Computed values

According to PBEsol+DMFT, orthorhombic ZrTi2Co6Ge3 (zirconium titanium cobalt germanide) in Immm has a coefficient of the T-linear term in the electronic heat capacity of 77.03 mJ/(mol K²). At the r²SCAN level, cubic CuMgCr4Se8 (copper magnesium chromium selenide) in F-43m shows a phonon entropy at 50 K of 43 J/(mol K), a phonon entropy at 100 K of 147 J/(mol K), a phonon entropy at 200 K of 329 J/(mol K), a phonon entropy at 298 K of 455 J/(mol K), a phonon entropy at 600 K of 690 J/(mol K) and a phonon entropy at 1000 K of 867 J/(mol K). According to PET-OMAD-S (machine-learned potential), trigonal Ca2SrO3 (calcium strontium oxide) in P-3m1 has a lowest zone-center optical phonon frequency (negative if imaginary) of 116.1 cm⁻¹, a coefficient of linear expansion at room temperature averaged over the three principal axes of 12.84 ppm/°C, a CTE perpendicular to c at room temperature of 13.42 ppm/°C, a linear expansion coefficient α∥c at room temperature of 11.67 ppm/°C, a mean Gruneisen parameter ⟨γ⟩ (300 K) of 1.603 and a constant-pressure heat capacity at room temperature of 132.60 J/(mol K). At the r²SCAN level, Y6Zn5 in Immm shows an energy above the ground-state hull of 69 meV per atom, an atomization energy per atom of 3.20 eV/atom, a N(EF) of 1.08 per eV per atom, a bare linear specific-heat coefficient γb of 28.0 mJ/(mol K²) and a mass density of 5.37 g/cm3.